First-principles data

## VBrCl (P3m1)
r²SCAN+U+rVV10 results
VB1–VB2 splitting in the spin channel of the VBM: 0.00 eV